## monoclinic OsHo$_{2}$Ge$_{2}$ [C2/m, #12]
r²SCAN results
unscreened Drude ħω_p: 1.88 eV
minimum unscreened plasma energy over polarizations: 1.69 eV
first (lowest) plasmon energy: 17.27 eV
opaque-surface solar absorptance α$_{sol}$: 53 %
T$_{lum}$ (film thickness 10 nm): 30 %
spectral width of the hyperbolic regime: 0.00 eV